First-principles data

crystal; symmetry; theory; result
niobium(IV) sulfide; Cm; LDA; unit-cell volume (Z = 2) 108.8 Å³
NaMn₃AsTe₂; P2₁/m; r²SCAN; "unit cell volume (14 atoms) 385.3 Å³; volume per atom 27.52 Å³"
NiAs-type magnesium telluride; -; r²SCAN+rVV10; "volume of the unit cell 104.0 Å³; number of atoms in the cell 4"
RhTeCl; C2/m; rVV10; volume of the conventional unit cell (Z = 4) 286.5 Å³